Computed values

We ran DFT-r2SCAN on SrHfZr2N4 [R3m] and found that its shear modulus is 143 GPa and its Young's modulus is 350 GPa.
When Pt7Ga [Fm-3m] is calculated with DFT-r2SCAN, the electrons per atom (filled shells, Pt 5d) is 8.9, the band centre from the Fermi level (filled shells, Pt 5d) is -3.48 eV, the electrons per atom (filled shells, Ga 4s) is 1.3, the band centre from the Fermi level (filled shells, Ga 4s) is -7.06 eV, the electrons per atom (filled shells, Ga 4p) is 2.2 and the band centre from the Fermi level (filled shells, Ga 4p) is -5.01 eV.
When Zr3Ga [Pm-3n] is calculated with DFT-r2SCAN (remark: metallic, and in good metals electrons carry most of the heat), the electronic thermal conductivity by Wiedemann Franz at 300 K is 13 W/(m K), the bulk over shear modulus is 1.94, the longitudinal sound speed is 5.08 km/s, the transverse sound speed is 2.81 km/s, the mean sound speed is 3.13 km/s, the Debye temperature is 339 K and the minimum lattice thermal conductivity is 0.79 W/(m K).
When CsScS2 [P6_3/mmc] is calculated with DFT-PBEsol, the shear modulus (Hill average) is 30.76 GPa, the Young's modulus (Hill average) is 76.83 GPa, the elastic constant C11 is 88.03 GPa, the elastic constant C12 is 30.49 GPa and the elastic constant C13 is 28.42 GPa.
When LaRhIn4Si2 [P4/mmm] is calculated with DFT-HSE06, the bulk modulus is 84 GPa.
We ran DFT-r2SCAN on Mg2Hf [I4/mmm] and found that its volume is 21.7 Å³ per atom.
When Ti2FeIr2AuAl2 [P-4m2] is calculated with DFT-r2SCAN, the field gradient Vzz (Ti) is -0.25 ×10²¹ V/m², the field gradient's asymmetry (Ti) is 0.99, the quadrupole coupling size (Ti) is 1.46 MHz, the highest NQR line (Ti) is 0.281 MHz, the field gradient Vzz (Fe) is 0.75 ×10²¹ V/m² and the field gradient's asymmetry (Fe) is 0.00.
When free holes in La2YScS6 [P2_1/c] is calculated with HSE06+SOC, the highest power factor over relaxation time (with a coefficient of at least 100 microvolt per K, 300 K) is 4.0 ×10¹⁰ W/(m K² s) and the highest power factor over relaxation time (with a coefficient of at least 100 microvolt per K, 600 K) is 14 ×10¹⁰ W/(m K² s).
When CsZn4P3 [P4/mmm] is calculated with r2SCAN+SOC, the r2SCAN gap with the coupling is 0.37 eV.
We ran DFT-r2SCAN on Pt3Ag4 [C2/m] and found that its interband ε2 (0.5 eV) is 66, its interband ε2 (0.75 eV) is 54, its interband ε2 (1 eV) is 42, its interband ε2 (1.25 eV) is 30, its interband ε2 (1.5 eV) is 23 and its interband ε2 (2 eV) is 17.
We ran DFT-r2SCAN on VSbO4 [I4_1md] and found that its shear modulus is 111 GPa, its Young's modulus is 284 GPa, its Poisson ratio is 0.28, its density is 5.96 g/cm³, its hydrostatic bulk modulus is 217 GPa and its universal anisotropy index is 1.4. Experiment gives VSbO4 (P42/mnm) a density of 5980 kg/m³, or 5.98 g/cm³.
When MgNiCo3O8 [R-3m] is calculated with r2SCAN+U (remark: has imaginary modes), the most imaginary phonon frequency is -113 cm-1, the highest phonon frequency is 673 cm-1 and the highest longitudinal phonon frequency at gamma is 667 cm-1.